La2Ni2Ga [Cmmm] by r²SCAN => unit cell volume 215.2 Å³, number of atoms in the cell 10
Sn3Cd3STe5 [Cm, No. 8] by PBEsol => unit cell volume (24 atoms) 665.4 Å³
CsCaTlF4 [I4mm, No. 107] by WC => unit cell volume 279.7 Å³, number of atoms in the cell 14
B2 RhAl [Pm-3m, No. 221] by PET-OMat (a learned potential that was trained on PBE), at its own relaxed structure and not DFT's => unit cell volume (2 atoms) 27.00 Å³